r2SCAN+U and HSE06 predicts that LuWO4 (lutetium tungsten oxide) (P2/c) has a centre of the most intense infrared absorption band of 666 1/cm, an integrated IR intensity (strongest peak) of 1238 km/mol, a total IR intensity of 5811 km/mol and a wavenumber of the highest-lying longitudinal polar phonon of 828 1/cm.

r2SCAN+rVV10 and r2SCAN gives NH4VO3 (Pbcm) a centre of the most intense infrared absorption band of 696 1/cm, an integrated IR intensity (strongest peak) of 1741 km/mol, a total IR intensity of 9191 km/mol and a wavenumber of the highest-lying longitudinal polar phonon of 3428 1/cm.

r2SCAN+U and HSE06 gives La2Mo2O7 (lanthanum molybdenum oxide) (I41/a) a centre of the most intense infrared absorption band of 368 1/cm, an integrated IR intensity (strongest peak) of 3454 km/mol, a total IR intensity of 13599 km/mol and a wavenumber of the highest-lying longitudinal polar phonon of 639 1/cm.

r2SCAN+rVV10 and r2SCAN gives KSbSe2 (P-1) a centre of the most intense infrared absorption band of 84 1/cm, an integrated IR intensity (strongest peak) of 184 km/mol, a total IR intensity of 831 km/mol and a wavenumber of the highest-lying longitudinal polar phonon of 237 1/cm.

r²SCAN gives Sr2In2O5 (strontium indium oxide) (C2/m) a centre of the most intense infrared absorption band of 261 1/cm, an integrated IR intensity (strongest peak) of 1496 km/mol, a total IR intensity of 5873 km/mol and a wavenumber of the highest-lying longitudinal polar phonon of 606 1/cm.

r2SCAN+U and HSE06 predicts that orthorhombic bismuth chromite has a centre of the most intense infrared absorption band of 404 1/cm, an integrated IR intensity (strongest peak) of 743 km/mol, a total IR intensity of 5783 km/mol and a wavenumber of the highest-lying longitudinal polar phonon of 652 1/cm.

r²SCAN gives Mg3Ta2O8 (magnesium tantalum oxide) (Cmce) a centre of the most intense infrared absorption band of 752 1/cm, an integrated IR intensity (strongest peak) of 1421 km/mol, a total IR intensity of 8712 km/mol and a wavenumber of the highest-lying longitudinal polar phonon of 892 1/cm.

r²SCAN gives BaZnCr2O8 (barium zinc chromium oxide) (R-3) a centre of the most intense infrared absorption band of 907 1/cm, an integrated IR intensity (strongest peak) of 3782 km/mol, a total IR intensity of 6565 km/mol and a wavenumber of the highest-lying longitudinal polar phonon of 988 1/cm.

r2SCAN and PBEsol+U predicts that NiGaCr4S8 (nickel gallium chromium sulfide) (F-43m) has a centre of the most intense infrared absorption band of 329 1/cm, an integrated IR intensity (strongest peak) of 1521 km/mol, a total IR intensity of 3163 km/mol and a wavenumber of the highest-lying longitudinal polar phonon of 397 1/cm.

r2SCAN+U and HSE06 predicts that BaCoO8Se2 (R-3) has a centre of the most intense infrared absorption band of 842 1/cm, an integrated IR intensity (strongest peak) of 1950 km/mol, a total IR intensity of 5000 km/mol and a wavenumber of the highest-lying longitudinal polar phonon of 902 1/cm.

r2SCAN+rVV10 and r2SCAN gives InAlSb2 (indium aluminum antimonide) (P-4m2) a centre of the most intense infrared absorption band of 299 1/cm, an integrated IR intensity (strongest peak) of 372 km/mol, a total IR intensity of 699 km/mol and a wavenumber of the highest-lying longitudinal polar phonon of 322 1/cm.

r²SCAN gives pyrochlore neodymium tin oxide a centre of the most intense infrared absorption band of 356 1/cm, an integrated IR intensity (strongest peak) of 5006 km/mol, a total IR intensity of 8777 km/mol and a wavenumber of the highest-lying longitudinal polar phonon of 667 1/cm.